Calculated properties

Within PBEsol, Al1 Au1 S2 [R-3m, No. 166] (+2% biaxial strain in the (0001) plane) is found to have an energy relative to the unstrained structure of 6.030 meV per atom and an average in-plane normal stress (+ tensile, − compressive) of 2.457 GPa.
Ba1 In2 Y1 [P4/mmm, No. 123] was studied in r2SCAN, where its dNN(In–In) equals 3.25 Å, its minimum Y–In interatomic distance equals 3.26 Å and its minimum Ba–In interatomic distance equals 3.70 Å.
Au1 Mn1 Rb1 S2 [Cmme, No. 67] was studied in r2SCAN+rVV10, where its E_above_hull equals 0.0 meV per atom, its cohesive energy of the solid equals 3.85 eV per atom, its theoretical density equals 5.58 g/cm³ and its ΔEf with SOC equals -0.994 eV per atom.
Within r2SCAN, kotoite-type cadmium orthoborate (at 600 K) is found to have an a-axis phonon thermal conductivity κph of 2.0 W/mK, a κ_lat (b axis) of 2.1 W/mK and a κL along c of 1.7 W/mK.